Simulation summary

Compound  Symmetry  Method  Computed E_gap [eV]
Cs5CuGaSb3  R3m  HSE06  1.08